Calculated properties

Task: estimate the r2SCAN result for SrNi2P4 (space group Fddd, No. 70).
Answer: highest phonon energy 55 meV

Q: What does PBEsol on HSE06 bands give for holes in β-NaFeO2-type magnesium silicon nitride?
A: The highest phonon energy is 129 meV.

Q: What does r2SCAN give for AlTi3N4 (space group Pm-3m, No. 221)?
A: The highest phonon energy is 81 meV.

Task: estimate the r2SCAN result for CaCu4Al8 (space group I4/mmm, No. 139).
Answer: highest phonon energy 47 meV

Q: What does r2SCAN give for TmAgSn (space group P6_3mc, No. 186)?
A: The highest phonon energy is 22 meV.

Q: What does PBEsol + SOC give for L10 PtZn (space group P4/mmm)?
A: The highest phonon energy is 28 meV.